a learned potential gives non-crystalline Si–Al–O (29.9 at.% Si, 4.1 at.% Al and 66 at.% O) a density of 2.227 g/cm³, a number density of 66.828 atoms/nm³ and a mean coordination of the cations of 3.996. rigid-ion Morse (force field) gives Mg₄Zn₃O₇ in I4/mmm (-4.5% biaxial (001) strain at constant perpendicular cell length) an energy relative to the unstrained cell of 60.52 meV/atom and a mean in-plane stress, positive in tension of -26.83 GPa. r2SCAN meta-GGA predicts that a randomly substituted solid solution of CuIn₀.₇₅B₀.₂₅S₂ in I4̄2d has a mean nearest neighbour distances (In–S) of 2.48 Å and a mean nearest neighbour distances (B–S) of 1.99 Å. r2SCAN meta-GGA predicts that Y₄AlTe in Pnma has a states at Fermi level with spin-orbit coupling of 0.70 per eV per atom. r2SCAN+rVV10 with HSE06 band edges predicts that P2/c ScTaO4(110) on F-43m CdSe(110) has a valence offset (film less substrate) of -2.26 eV and a conduction offset (film less substrate) of 2.14 eV. r2SCAN+U predicts that Ca₂Fe₂O₇ in Imma (at a temperature of 300 K) has a lattice thermal conductivity (a) of 3.6 W/(m K), a lattice thermal conductivity (b) of 3.3 W/(m K) and a lattice thermal conductivity (c) of 2.4 W/(m K). r2SCAN meta-GGA predicts that TiFeSi in P6̄2m has a shear modulus of 101 GPa, a Young's modulus of 251 GPa, a Poisson ratio of 0.24, a density of 5.53 g/cm³, a hydrostatic bulk modulus of 158 GPa and a universal anisotropy index of 1.2. When TiFeSi (ordered Fe2P-type superstructure, orthorhombic, Ima2) is measured, the density is 5.51 g/cm³ (X-ray density). r2SCAN+rVV10 predicts that a film of MgCu2-type ScNi₂(100) on orthorhombic ZnSiN₂(100) has a shortest distance across of 1.95 Å and an interface dipole of -1.22 eV. r2SCAN meta-GGA predicts that ScCo₂B₆ in Immm has a states at the Fermi level per eV per atom of its element (Sc 3d) of 0.34, a states at the Fermi level per eV per atom of its element (Co 3d) of 0.76 and a states at the Fermi level per eV per atom of its element (B 2p) of 0.13. r2SCAN+rVV10 predicts that Ba₃LaS₄ in P2/c (at a temperature of 600 K) has a median free path (heat carriers) of 40 nm, a median speed (heat carriers) of 2.1 km/s and a median lifetime (heat carriers) of 17 ps. BEEF-vdW predicts that neutral Pb_{Cd} in a sheet of Pb₃CdSSe₃ (cell size N_atoms = 32) (remark: doubtful) has an electron affinity of 3.5 eV. r2SCAN shifted to the HSE06 gap predicts that GdTa₃O₉ in Pnma has a refractive index at long wavelengths of 2.18, an electronic permittivity of 4.76, a refractive index at 589 nm of 2.24, a birefringence at long wavelengths of 0.077, a birefringence at 589 nm of 0.089 and a Abbe number of 31.